Calculated properties

formula  space group  functional  result
tetragonal MgHgS₂  P4̄m2  DFT-r2SCAN  volume of the unit cell 96.99 Å³; number of formula units Z 1
PuNi3-type GdFe₃  R3̄m  DFT-PBE  unit cell volume (hexagonal axes, Z = 9) 554.0 Å³
triclinic Li₄Mg₂Sn₂SeS₇  P1  DFT-r2SCAN  volume of the unit cell 363.0 Å³; number of atoms in the cell 16
CaPd2PAs  I4mm  r2SCAN-L  conventional cell volume (10 atoms) 180.4 Å³; volume per atom 18.04 Å³
monoclinic PtZn₂Ag₂  Cm  HSEsol  cell volume V (10 atoms) 150.4 Å³; volume per atom 15.04 Å³
monoclinic lutetium tantalate  P2/c  DFT-PBE  unit-cell volume 149.2 Å³; number of atoms in the cell 12
orthorhombic CaLuGaSi  Amm2  vdW-DF  conventional cell volume 190.4 Å³; number of atoms in the cell 8
monoclinic SrCaMgSe₃  C2/c  DFT-PBEsol  volume of the conventional unit cell 603.6 Å³; number of atoms in the cell 24; volume per atom 25.15 Å³
orthorhombic Ti₂W₂Co₂NiPt  Cmmm  MACE-MPA-0 (machine-learned potential)  unit cell volume 221.3 Å³; number of formula units Z 2
trigonal BeZn₂Se₃  P3m1  DFT-r2SCAN  volume of the conventional unit cell (Z = 1) 125.4 Å³; volume per atom 20.90 Å³
Cu2HgPbS2Se2  Fmm2  DFT-r2SCAN  volume of the unit cell (32 atoms) 762.4 Å³
orthorhombic barium zinc fluoride  Cmc2₁  revPBE+D3  cell volume V (Z = 4) 374.9 Å³
tetragonal Ba₂CoAgN  P4/mmm  DFT-r2SCAN  cell volume V 118.6 Å³; number of formula units Z 1
tetragonal WTi₂Al  P4₂/mmc  DFT-PBEsol  unit cell volume 125.1 Å³; number of atoms in the cell 8; volume per atom 15.64 Å³
rhombohedral InB₃N₄  R3m  PET-OMAD-S (machine-learned potential)  cell volume V (hexagonal axes, Z = 3) 188.7 Å³; volume per atom 7.864 Å³
cubic LiCo₂Ge  Fm3̄m  DFT-r2SCAN  unit cell volume 172.3 Å³; number of atoms in the cell 16; volume per atom 10.77 Å³
Heusler Pd₂ZrSn  -  rev-vdW-DF2  unit cell volume 286.9 Å³; number of formula units Z 4; volume per atom 17.93 Å³
orthorhombic MnFe₅Pd₂  Pmmm  DFT-r2SCAN  cell volume V 105.8 Å³; number of formula units Z 1; volume per atom 13.23 Å³
orthorhombic NaC₃ON₃  Pbca  r2SCAN+rVV10  volume of the unit cell (Z = 8) 908.2 Å³; volume per atom 14.19 Å³
TiV2O7  Pa-3  r2SCAN+U  cell volume V (Z = 4) 630.0 Å³
trigonal K₂BaMgP₂O₈  P3̄m1  DFT-r2SCAN  cell volume (Z = 1) 184.0 Å³; volume per atom 13.15 Å³
orthorhombic BAsO₃  Pbcm  DFT-r2SCAN  cell volume V (20 atoms) 254.0 Å³
SbNS2F6  C2/m  r2SCAN+rVV10  cell volume (20 atoms) 320.2 Å³; volume per atom 16.01 Å³
orthorhombic Nb₆I₁₃F  Aea2  r2SCANh  unit cell volume (80 atoms) 2967 Å³
orthorhombic Gd₂Pt₃Pd₄In₁₆  Cmmm  PBE+U  volume of the unit cell (50 atoms) 1129 Å³
rhombohedral InSnI₃  R3̄  DFT-PBEsol  volume of the unit cell (hexagonal axes, Z = 6) 1284 Å³; volume per atom 42.79 Å³
trigonal CdSnS₂  P3m1  CHGNet 0.3.0 (machine-learned potential)  volume of the conventional unit cell (8 atoms) 230.1 Å³
monoclinic GeSiO₄  P2₁  PET-OMAD-S+D3(BJ) (machine-learned potential)  unit cell volume 178.4 Å³; number of formula units Z 2
tetragonal Ti₃Cu  I4/mmm  TPSS  unit cell volume (Z = 2) 121.7 Å³; volume per atom 15.21 Å³
trigonal LiTbCu₂P₂  P3̄m1  DFT-r2SCAN  unit-cell volume 90.00 Å³; number of atoms in the cell 6
cubic BaCo₄Sn₁₂  Im3̄  DFT-r2SCAN  unit cell volume (34 atoms) 799.3 Å³
orthorhombic titanium dioxide  Pnma  PET-OMat-S (machine-learned potential)  cell volume (Z = 4) 206.2 Å³; volume per atom 17.19 Å³